Calculated properties

[r2SCAN] Nowotny–Juza LiCdP: volume of the unit cell (12 atoms) = 226.4 Å³
[r2SCAN+rVV10] F8 Ta1 Y1 (space group I212121): unit cell volume = 500.4 Å³, number of atoms in the cell = 40
[r2SCAN] Hf1 O4 Sn1 (space group Pmmm): unit-cell volume = 740.4 Å³, number of atoms in the cell = 60
[PET-OMat-S (machine-learned potential)] Cr1 Mo1 N2 (space group P3m1): unit-cell volume = 147.7 Å³, number of atoms in the cell = 16